Computed values

cubic RhY$_{2}$ in Fm$\bar{3}$m, #225 by DFT-PBEsol → volume of the unit cell (12 atoms) 303.0 Å³
monoclinic NiRu$_{4}$Ge$_{5}$ in C2/m, #12 by DFT (r2SCAN) → volume of the unit cell (Z = 2) 270.3 Å³
trigonal CaI$_{2}$ in P$\bar{3}$m1, #164 by r2SCAN+rVV10 → volume of the unit cell (Z = 1) 120.5 Å³
SnHgSTe in Pmm2 by DFT-PBEsol → volume of the unit cell 107.9 Å³, number of atoms in the cell 4
hexagonal Zr$_{5}$MgSb$_{3}$ in P6$_{3}$/mcm, #193 by DFT (r2SCAN) → volume of the unit cell 388.4 Å³, number of atoms in the cell 18
Co3FeS4 in P-42m by DFT (r2SCAN) → volume of the unit cell 143.3 Å³, number of atoms in the cell 8
YHf2Zr in Pmm2 by revPBE → volume of the unit cell 100.3 Å³, number of formula units Z 1, volume per atom 25.08 Å³
orthorhombic In$_{3}$Ni in Immm, #71 by DFT-PBEsol → volume of the unit cell 164.1 Å³, number of formula units Z 2, volume per atom 20.51 Å³